According to r2SCAN, Ba3Ru4Ga4 (I-43m) has a modulus of the ruthenium nuclear quadrupole coupling e²Qq/h of 86.4 MHz, a maximum ruthenium nuclear quadrupole resonance (NQR) frequency of 25.9 MHz, a principal component of the electric field gradient at the gallium site of -10.8 ×10²¹ V/m², a Ga quadrupolar asymmetry parameter η_Q of 0.00, a modulus of the gallium nuclear quadrupole coupling e²Qq/h of 44.7 MHz and a maximum gallium nuclear quadrupole resonance (NQR) frequency of 22.4 MHz.